As7 In8 Sb1 (F-43m, no. 216) / r2SCAN+rVV10 / volume at 300 K 29.08 Å³/atom / density at 300 K 5.58 g/cm³ / static bulk modulus 58 GPa / bulk modulus at 0 K 57 GPa / bulk modulus at 300 K 56 GPa / heat capacity at constant pressure at 300 K 382 J/(mol K)
YBiO3 (R3c) / r2SCAN / volume at 300 K 15.91 Å³/atom / density at 300 K 7.22 g/cm³ / static bulk modulus 46 GPa / bulk modulus at 0 K 47 GPa / bulk modulus at 300 K 46 GPa / heat capacity at constant pressure at 300 K 105.0 J/(mol K)